DFT results

| Compound | Space group | Method | Lowest plasma energy ħω_p over all polarisations [eV] | Solar absorptance of a flat surface [%] | Localized surface plasmon resonance quality factor −ε1/ε2 at 633 nm | Optical reflectivity at a wavelength of 633 nm [%] | Visible light transmittance of a 10 nm thick film [%] |
|---|---|---|---|---|---|---|---|
| KBr2 | I4/mmm | r2SCAN+rVV10 | 0.09 | 64 | 7.15 | 36 | 98 |